NpYAs2 (P4/mmm) | DFT (r2SCAN) | C_abs/V of a small sphere in water (400–700 nm) 12 μm²/μm³ | C_abs/V of a small sphere in water (700–1350 nm) 7.1 μm²/μm³